Computed values

r2SCAN meta-GGA predicts that Ta6C3N [R3] has an unscreened plasma energy of the conduction electrons of 3.29 eV, a lowest of the three principal unscreened plasma energies of 3.20 eV, a total solar absorptance of an opaque surface of 45 %, a visible light transmission (VLT) through a 10 nm film of 21 % and an average interband ε₂ between 800 and 2500 nm of 30.
HSEsol predicts that PtNi5 [#187] (+1.5% isotropic strain within the (0001) plane) has a mean density of states in a window of roughly ±0.2 eV centred on E_F of 0.374 states/eV per atom, a spin polarisation in the vicinity of the Fermi level of -32.47 % and a highest spin moment of any atom of 1.290 Bohr magnetons.
DFT-LDA predicts that MoRu2Zn [#225] (under 10 GPa pressure) (remark: without LO-TO splitting) has a highest-frequency Γ mode without LO–TO splitting of 250 cm-1.
r2SCAN+rVV10 gives W2TiMoTe8 [#25] a lowest optical-branch frequency at the BZ center (negative for an imaginary mode) of 22.14 cm-1.
r2SCAN meta-GGA predicts that Zr2FeNi3 [#166] has a logarithmic derivative of the magnetic moment with respect to volume of 2.01 and a B of 158 GPa.
r2SCAN+rVV10 gives InGeAsS [P3m1] an atomic volume of 25 Å^3/atom.
r2SCAN meta-GGA gives Ba4Bi2RhIrO10 [#2] an atomic volume of 16 Å^3/atom.
r2SCAN+rVV10 predicts that chalcopyrite Ga2SbAs has an atomic volume of 25 Å^3/atom.
vdW-DF-cx gives Hf2N [#141] a mean density of states in a window of roughly ±0.2 eV centred on E_F of 0.412 states/eV per atom.
HSE06 with spin–orbit coupling predicts that HfSe2 [#166] has an intrinsic carrier density at 600 K of 1.8e+16 cm⁻³ and an intrinsic carrier density at 900 K of 5.5e+17 cm⁻³.
r2SCAN meta-GGA predicts that a (1 1 0) slab of Fe11Co2Pd3 [#221] has a surface formation energy of 2.1 J/m^2.
r2SCAN with spin–orbit coupling predicts that valence-band holes in Bi3In3S8 [#166] (remark: The undoped crystal's own electrons and holes change the coefficient by 10 μV/K or more up to 10²¹ per cm³ at 300 K, up to 10²¹ at 600 K and up to 10²¹ at 900 K, and the second set's often at heavier doping and lower temperature too. Those values, of which some even have their sign reversed, hang on the overlap, and on giving electrons and holes the same relaxation time. r2SCAN can close a real gap. HSE06 gives these bands no gap) has a Seebeck coefficient (1e+18 cm⁻³ doping, 900 K) of -6 μV K⁻¹, a Seebeck coefficient (1e+19 cm⁻³ doping, 900 K) of -6 μV K⁻¹, a Seebeck coefficient (1e+20 cm⁻³ doping, 900 K) of -6 μV K⁻¹ and a Seebeck coefficient (1e+21 cm⁻³ doping, 900 K) of -12 μV K⁻¹.
r2SCAN with HSE06 band edges gives a vanadium vacancy defect in LiVO2(TeO3) [#19] a (0/−) defect level above the top of the valence band of 1.49 eV, a (0/−) defect level below the bottom of the conduction band of 2.53 eV, a (−/3−) defect level above the top of the valence band of 2.04 eV, a (−/3−) defect level below the bottom of the conduction band of 1.98 eV, a (3−/5−) defect level above the top of the valence band of 3.04 eV and a (3−/5−) defect level below the bottom of the conduction band of 0.98 eV.
HSEsol gives PdCd [Pm-3m] (on the lattice of PdIn) (remark: without LO-TO splitting) a highest-frequency Γ mode without LO–TO splitting of 161 cm-1.
r2SCAN meta-GGA gives TiCu3Zn [#63] an average QTAIM charge of Ti of 1.37 e, an average QTAIM charge of Cu of -0.46 e and an average QTAIM charge of Zn of 0.01 e.
HSE06 hybrid DFT predicts that Sr3PdSn3Bi2 [#189] has a theoretical E_gap of 0.0 eV.